Simulation summary

compound & space group & method & result \\
\hline
Ca3Mg2Cu2As4 & P-3m1 & LDA & theoretical band gap 0.28 eV \\
Ca$_2$Ga$_3$Ir$_4$Mg & P$\bar{4}$m2 & r²SCAN & CIELAB lightness L* 79; redness (a*) 0.00; CIE 1976 b* coordinate 0.00; C* 0.00 \\
MnSe$_5$SnSr$_2$ & Cmc2$_1$ & r²SCAN & mean-field estimate of the ordering temperature 134 K; asymptotic Curie temperature -152 K \\
IrAuSn2 & P-3m1 & PBEsol + SOC & electron-phonon interaction constant λ$_{el}$-ph 0.47; relative contribution of the three lowest phonon branches to λ 52 %; SC transition temperature (Tc) 0.50 K; T$_c$^aniso 0.54 K; superconducting transition temperature from the McMillan formula 0.58 K; Allen–Dynes T$_c$ 0.59 K \\